Simulation summary

compound; space group; theory; result
La₃Ni₂Ga₇; No. 166; r2SCAN; "unit-cell volume (hexagonal axes) 685.4 Å³; number of formula units Z 3"
SrNiHf₇O₁₆; No. 1; r2SCAN; "unit-cell volume (Z = 1) 310.5 Å³; volume per atom 12.42 Å³"
Ti₁₈Al₅Sn₇N₉; No. 38; r2SCAN; "unit-cell volume (Z = 4) 2251 Å³; volume per atom 14.43 Å³"
Cd₂InGa₃O₈; No. 166; PBEsol; "unit-cell volume (hexagonal axes) 506.6 Å³; number of atoms in the cell 42"
ZrPt; No. 63; r2SCAN; "unit-cell volume 153.1 Å³; number of formula units Z 4; volume per atom 19.14 Å³"
Si; Ia-3; r2SCAN; unit-cell volume (16 atoms) 293.2 Å³
YPu₂Br₆; No. 12; r2SCAN+rVV10; "unit-cell volume 557.3 Å³; number of formula units Z 2"
Fe₃GaAs; No. 187; PBE; "unit-cell volume (Z = 1) 68.45 Å³; volume per atom 13.69 Å³"
InAlGa₂O₆; No. 8; HSE06; "unit-cell volume 221.0 Å³; number of formula units Z 2"
LaFe₂P₂; No. 139; PBE; "unit-cell volume 159.2 Å³; number of atoms in the cell 10; volume per atom 15.92 Å³"
Ag₂PtZrO₅; No. 62; r2SCAN; unit-cell volume (Z = 4) 488.9 Å³
Ba₂O₈IBr₃; No. 5; PBEsol; "unit-cell volume 539.3 Å³; number of formula units Z 2"
Zr₂PdNi₃Al₂; No. 156; optB86b-vdW; "unit-cell volume 121.3 Å³; number of formula units Z 1; volume per atom 15.16 Å³"
PbSiAs₂; No. 160; rev-vdW-DF2; unit-cell volume (hexagonal axes, 12 atoms) 351.8 Å³
AgAl₅; No. 47; PET-OMat-S (machine-learned potential); unit-cell volume (6 atoms) 100.2 Å³
Ca2Zn5O7; R3m; PBEsol; "unit-cell volume (hexagonal axes) 552.8 Å³; number of atoms in the cell 42"